Calculated properties

compound; space group; functional; result
Pd3S; I-4; r2SCAN meta-GGA; "Bader partial charge averaged over Pd sites 0.12 e; Bader partial charge averaged over S sites -0.35 e"
Sr3Ni2In3; C2/m, #12; r2SCAN meta-GGA; "number of electrons in occupied 3d states per Ni atom 9.0; centroid of the occupied Ni 3d PDOS (E_F = 0) -1.57 eV; number of electrons in occupied 5s states per In atom 1.6; centroid of the occupied In 5s PDOS (E_F = 0) -5.39 eV; number of electrons in occupied 5p states per In atom 2.7; centroid of the occupied In 5p PDOS (E_F = 0) -1.68 eV"